Computed values

[DFT (r2SCAN)] Dy2O2(CN2) (P-3m1): Vzz at the N nucleus = 1.51 ×10²¹ V/m², ηQ(N) = 0.00, N NQCC (absolute value) = 0.746 MHz, highest nuclear quadrupole resonance frequency of nitrogen = 0.560 MHz
[DFT (r2SCAN)] Li4HP5O15 (P-1): Vzz at the H nucleus = 1.54 ×10²¹ V/m², ηQ(H) = 0.28, H NQCC (absolute value) = 0.106 MHz, highest nuclear quadrupole resonance frequency of hydrogen = 0.087 MHz
[DFT (r2SCAN)] TiMnGa4 (P4/mmm): Vzz at the Ti nucleus = -6.70 ×10²¹ V/m², ηQ(Ti) = 0.00, Ti NQCC (absolute value) = 40.0 MHz, highest nuclear quadrupole resonance frequency of titanium = 8.57 MHz, Vzz at the Mn nucleus = -6.09 ×10²¹ V/m², ηQ(Mn) = 0.00
[DFT (r2SCAN)] Na2GaF5 (Cmcm): Vzz at the Na nucleus = 0.59 ×10²¹ V/m², ηQ(Na) = 0.54, Na NQCC (absolute value) = 1.47 MHz, highest nuclear quadrupole resonance frequency of sodium = 0.770 MHz, Vzz at the Ga nucleus = 7.31 ×10²¹ V/m², ηQ(Ga) = 0.17